LaFe$_2$Ge$_2$ (space group I4/mmm)
functional: PBEsol
total spin moment: 0.00 μB/formula unit

In3PS3 (space group Pmn21)
functional: LAK
total spin moment: 0.00 μB/formula unit

BaRuSi (space group P4/nmm)
functional: PBE
total spin moment: 0.00 μB/formula unit

Sr$_3$Au$_2$Fe$_2$O$_5$Se$_2$ (space group I4/mmm)
functional: PBEsol
remark: another spin order may be lower
total spin moment: 7.76 μB/formula unit

HfOSe (space group P4/nmm)
functional: r2SCAN
total spin moment: 0.00 μB/formula unit

CaSc3Ge4Te4 (space group P4mm)
functional: r2SCAN+rVV10
total spin moment: 0.00 μB/formula unit

KTlRhMo2O3(PO4)3 (space group P21/m)
functional: r2SCAN+U
total spin moment: 0.00 μB/formula unit

MnB$_4$ (space group Immm)
functional: r2SCAN
remark: other calculations of this phase find no net moment
total spin moment: 0.68 μB/formula unit

Na3BiO4 (space group Cmmm)
functional: r2SCAN
total spin moment: 0.00 μB/formula unit

LiAgB2S4 (space group I-4)
functional: r2SCAN
total spin moment: 0.00 μB/formula unit

Eu$_2$Co$_4$GeP$_3$ (space group P4mm)
functional: r2SCAN
remark: the magnetic order is undecided
total spin moment: 3.09 μB/formula unit

CoNi$_3$Ge$_2$O$_8$ (space group Pmc2$_1$)
functional: r2SCAN
total spin moment: 0.00 μB/formula unit

Al(SeH)Se (space group Pma2)
functional: r2SCAN+D4
total spin moment: 0.00 μB/formula unit

La$_{11}$Co$_4$Tl$_4$In$_5$ (space group Cmmm)
functional: PBE
total spin moment: 0.00 μB/formula unit

Ag8Al7MoF32 (space group P-1)
functional: r2SCAN
remark: the magnetic order is undecided
total spin moment: 3.00 μB/formula unit

B20 RuGe (space group P213)
functional: r2SCANh
total spin moment: 0.00 μB/formula unit

HfMn (space group C2/m)
functional: r2SCAN
remark: the magnetic order is undecided
total spin moment: 0.5 μB/formula unit

TiZnGa$_2$ (space group P4/mmm)
functional: r2SCAN
total spin moment: 0.00 μB/formula unit

CuFeCl$_3$I (space group P1)
functional: PBEsol
remark: not the ground state
total spin moment: 5.00 μB/formula unit

CoF$_4$ (space group Cmce)
functional: r2SCAN
total spin moment: 5.0 μB/formula unit

SnGe$_2$As$_3$ (space group C2/m)
functional: r2SCAN+rVV10
total spin moment: 0.00 μB/formula unit

LiBiVO$_4$ (space group Imma)
functional: r2SCAN
total spin moment: 0.00 μB/formula unit

Pd$_2$Ir$_2$S$_5$ (space group Pc)
functional: r2SCAN+rVV10
total spin moment: 0.00 μB/formula unit

Ni$_3$Ag (space group C2/m)
functional: r2SCAN
remark: another spin order may be lower
total spin moment: 2.11 μB/formula unit